| formula | space group | functional | result |
|---|---|---|---|
| Ga2Al3Sb5 | I-4m2 | r2SCAN+SOC | heat of formation -0.25 eV/atom |
| MoWMg2N4 | P-6m2 | DFT (r2SCAN) | Vzz(Mo) -4.47 ×10²¹ V/m²; asymmetry parameter η of the Mo EFG tensor 0.00; Mo quadrupolar coupling magnitude 2.38 MHz; highest Mo NQR frequency 0.713 MHz |
| SrSbS2F | P-1 | r2SCAN+rVV10 | F 2p PDOS per atom integrated over occupied states 5.8; F 2p-band center vs. VBM (occupied states) -3.96 eV |
| GaAs (001)–YS interface | - | DFT (r2SCAN) | interfacial energy γ 0.09 J/m^2 |